{"formula": "V4SiC2As", "sg": "P-6m2, hexagonal", "xc": "r²SCAN", "energy above hull [meV/atom]": 54, "cohesive energy [eV/atom]": 5.76, "states at Fermi level [per eV per atom]": 0.63, "unenhanced Sommerfeld coefficient [mJ/(mol K²)]": 11.92, "density [g/cm³]": 5.96}
{"formula": "rhombohedral V2O3", "case": "-3.6% isotropic strain within the (10-10) plane", "xc": "PBEsol+DMFT", "electronic heat capacity coefficient γ [mJ/(mol K²)]": 75.05}
{"formula": "HfZrV4", "sg": "F222", "xc": "r²SCAN", "energy above hull [meV/atom]": 49, "cohesive energy [eV/atom]": 5.08, "states at Fermi level [per eV per atom]": 1.10, "unenhanced Sommerfeld coefficient [mJ/(mol K²)]": 15.48, "density [g/cm³]": 7.70, "formation energy with spin-orbit coupling [eV/atom]": 0.039, "experiment": "Hf0.5Zr0.5V2 (alloy, Laves phase, Fd-3m): Sommerfeld coefficient = 84.9 mJ/(mol K²)"}
{"formula": "Pd2RhSe2", "sg": "Ibam, orthorhombic", "xc": "r²SCAN", "energy above hull [meV/atom]": 31, "cohesive energy [eV/atom]": 4.05, "states at Fermi level [per eV per atom]": 0.40, "unenhanced Sommerfeld coefficient [mJ/(mol K²)]": 4.70, "density [g/cm³]": 9.22}
{"formula": "Zn7Ga", "sg": "I4/mmm, tetragonal", "xc": "r²SCAN", "energy above hull [meV/atom]": 47, "cohesive energy [eV/atom]": 1.60, "states at Fermi level [per eV per atom]": 0.28, "unenhanced Sommerfeld coefficient [mJ/(mol K²)]": 5.28, "density [g/cm³]": 7.45}
{"formula": "Mg3Ga8Al3", "sg": "Immm, orthorhombic", "xc": "r²SCAN", "energy above hull [meV/atom]": 68, "cohesive energy [eV/atom]": 2.79, "states at Fermi level [per eV per atom]": 0.35, "unenhanced Sommerfeld coefficient [mJ/(mol K²)]": 11.5, "density [g/cm³]": 4.67}
{"formula": "LuPu2O4", "sg": "Fd-3m, cubic", "xc": "r²SCAN", "energy above hull [meV/atom]": 213, "cohesive energy [eV/atom]": 6.39, "states at Fermi level [per eV per atom]": 0.31, "unenhanced Sommerfeld coefficient [mJ/(mol K²)]": 5.11, "density [g/cm³]": 10.51, "formation energy with spin-orbit coupling [eV/atom]": -3.194}
{"formula": "Ti3Sb", "sg": "Cmcm, orthorhombic", "xc": "r²SCAN", "energy above hull [meV/atom]": 20, "cohesive energy [eV/atom]": 4.57, "states at Fermi level [per eV per atom]": 0.65, "unenhanced Sommerfeld coefficient [mJ/(mol K²)]": 6.08, "density [g/cm³]": 6.21, "formation energy with spin-orbit coupling [eV/atom]": -0.422}
{"formula": "Ni4S", "sg": "I-42m, tetragonal", "case": "lattice parameters set to Pd4S values", "xc": "PBEsol+DMFT", "electronic heat capacity coefficient γ [mJ/(mol K²)]": 116.90}
{"formula": "BiAs3", "sg": "Pmm2", "xc": "r2SCAN+rVV10", "energy above hull [meV/atom]": 78, "cohesive energy [eV/atom]": 2.88, "states at Fermi level [per eV per atom]": 0.09, "unenhanced Sommerfeld coefficient [mJ/(mol K²)]": 0.80, "density [g/cm³]": 7.14, "formation energy with spin-orbit coupling [eV/atom]": 0.087}
{"formula": "Y16SiC7S8", "sg": "P-1", "xc": "r2SCAN, harmonic", "ratio of the lowest phonon gap's upper edge to its lower (1 if there is no gap) by r2SCAN": 1, "zero-point energy by r2SCAN [meV per atom]": 44.0, "vibrational entropy at 298 K by r2SCAN [J/(mol K)]": 832}
{"formula": "Y4Ga3Sn", "sg": "Pmm2", "xc": "r²SCAN", "energy above hull [meV/atom]": 10, "cohesive energy [eV/atom]": 4.32, "states at Fermi level [per eV per atom]": 0.55, "unenhanced Sommerfeld coefficient [mJ/(mol K²)]": 10.32, "density [g/cm³]": 5.72, "formation energy with spin-orbit coupling [eV/atom]": -0.792}
{"formula": "amorphous Co90B10", "xc": "r²SCAN", "remark": "a learned potential made the glass; some cells are partly ordered", "vibrational entropy at 300 K [k_B per atom]": 3.34, "zero-point energy [meV/atom]": 41.8}
{"formula": "VFeSb", "sg": "F-43m", "xc": "r²SCAN", "energy above hull [meV/atom]": 66, "cohesive energy [eV/atom]": 4.09, "states at Fermi level [per eV per atom]": 0.22, "unenhanced Sommerfeld coefficient [mJ/(mol K²)]": 1.53, "density [g/cm³]": 7.56, "formation energy with spin-orbit coupling [eV/atom]": -0.123}
{"formula": "Y2Mg3Ag", "sg": "Pmm2, orthorhombic", "xc": "r²SCAN", "energy above hull [meV/atom]": 87, "cohesive energy [eV/atom]": 2.82, "states at Fermi level [per eV per atom]": 0.85, "unenhanced Sommerfeld coefficient [mJ/(mol K²)]": 12.06, "density [g/cm³]": 3.98}
{"formula": "Ru", "case": "under +3.38% shear between [1-100] and [0001]", "xc": "PBEsol+DMFT", "electronic heat capacity coefficient γ [mJ/(mol K²)]": 2.210, "experiment": "unstrained Ru (A3, P63/mmc): Sommerfeld coefficient = 2.8 mJ/(mol K²)"}
{"formula": "Sr2Ir", "sg": "Fm-3m, cubic", "xc": "PBEsol", "lowest optical phonon at the zone centre (negative if imaginary) [cm⁻¹]": 105.8, "mean linear thermal expansion coefficient at 300 K [10⁻⁶/K]": 14.55, "mean Grüneisen parameter at 300 K": 1.345, "heat capacity at constant pressure at 300 K [J/(mol K)]": 76.41, "entropy at 298.15 K [J/(mol K)]": 142.95}
{"formula": "amorphous SnGaZnInOx (Sn:Ga:Zn:In = 47:25:23:5)", "xc": "r2SCAN+rVV10", "remark": "a learned potential made the glass", "vibrational entropy at 300 K [k_B per atom]": 2.44, "zero-point energy [meV/atom]": 67.0}
{"formula": "Sc3Ru4Sn", "sg": "R-3m, rhombohedral", "xc": "r²SCAN", "energy above hull [meV/atom]": 9, "cohesive energy [eV/atom]": 5.61, "states at Fermi level [per eV per atom]": 0.64, "unenhanced Sommerfeld coefficient [mJ/(mol K²)]": 12.08, "density [g/cm³]": 8.39, "formation energy with spin-orbit coupling [eV/atom]": -0.544}
{"formula": "Ba5Bi2O2", "sg": "P4/mmm, tetragonal", "xc": "r2SCAN+rVV10", "isochoric heat capacity (50 K) [J/(mol K)]": 125.1, "isochoric heat capacity (100 K) [J/(mol K)]": 178.2, "isochoric heat capacity (200 K) [J/(mol K)]": 208.8, "isochoric heat capacity (298 K) [J/(mol K)]": 216.9, "isochoric heat capacity (600 K) [J/(mol K)]": 222.3, "isochoric heat capacity (1000 K) [J/(mol K)]": 224.1}
{"formula": "Sm3FeAlS7", "sg": "P6_3, hexagonal", "xc": "r²SCAN", "vibrational entropy (50 K) [J/(mol K)]": 38, "vibrational entropy (100 K) [J/(mol K)]": 119, "vibrational entropy (200 K) [J/(mol K)]": 263, "vibrational entropy (298 K) [J/(mol K)]": 367, "vibrational entropy (600 K) [J/(mol K)]": 565, "vibrational entropy (1000 K) [J/(mol K)]": 715}
{"formula": "inverse spinel MgGa2O4", "sg": "Imma, orthorhombic", "xc": "r²SCAN", "vibrational entropy (50 K) [J/(mol K)]": 2.8, "vibrational entropy (100 K) [J/(mol K)]": 17.5, "vibrational entropy (200 K) [J/(mol K)]": 62.3, "vibrational entropy (298 K) [J/(mol K)]": 106.4, "vibrational entropy (600 K) [J/(mol K)]": 208.6, "vibrational entropy (1000 K) [J/(mol K)]": 293.3}
{"formula": "SrLa2Rh", "sg": "P6_3/mmc, hexagonal", "xc": "r²SCAN", "energy above hull [meV/atom]": 24, "cohesive energy [eV/atom]": 4.21, "states at Fermi level [per eV per atom]": 0.76, "unenhanced Sommerfeld coefficient [mJ/(mol K²)]": 7.20, "density [g/cm³]": 4.93}
{"formula": "ZrNbSi2Bi2", "sg": "P4mm", "case": "-1.2% uniaxial strain along [001]", "xc": "PBEsol+DMFT", "electronic heat capacity coefficient γ [mJ/(mol K²)]": 4.410}